At the HSE06 hybrid DFT level, Mn3FeO8 (P63mc, #186) shows a calculated least direct gap of 1.62 eV.

At the HSE06 hybrid DFT level, K2PI5 (I4mm, #107) shows a calculated least direct gap of 2.56 eV, a calculated band gap with spin-orbit coupling of 2.18 eV and a calculated least direct gap with spin-orbit coupling of 2.39 eV.

According to HSE06 hybrid DFT, K2Ca(SO4)2 (R-3m, #166) has a calculated least direct gap of 7.93 eV.

According to r2SCAN meta-GGA, Mg3B2N4 (P42/nnm) has a calculated least direct gap of 2.80 eV.

At the HSE06+D3 level, RbAu (Cmcm, #63) shows a calculated least direct gap of 0.21 eV, a calculated band gap with spin-orbit coupling of 0.20 eV, a density of 6.97 g/cm³ and an energy above competing phases of 18 meV/atom. When RbAu (CsCl type, Pm-3m) is measured, the density is 6.78 g/cm³.

At the HSE06 hybrid DFT level, Li2CoBr4 (P2/m, #10) shows a calculated least direct gap of 3.80 eV.

At the HSE06 hybrid DFT level, Ge3TeSe2 (Cmc21, #36) shows a calculated least direct gap of 0.97 eV, a calculated band gap with spin-orbit coupling of 0.70 eV and a calculated least direct gap with spin-orbit coupling of 0.93 eV.

According to HSE06 hybrid DFT, double perovskite Ca2AlTaO6 has a calculated least direct gap of 5.96 eV.

At the HSE06 hybrid DFT level, Ba2AgInO4 (P4/mmm, #123) shows a calculated least direct gap of 3.20 eV.

At the HSE06 hybrid DFT level, MgGa2GeN4 (Pmn21) shows a calculated least direct gap of 3.68 eV.

According to r2SCAN+U, ordered Hf0.5Ti0.5O2 (P-421m, #113) has a calculated least direct gap of 2.98 eV.

At the HSE06 hybrid DFT level, Na2AuBi (Cmcm, #63) shows a calculated least direct gap of 0.67 eV and a calculated band gap with spin-orbit coupling of 0.41 eV.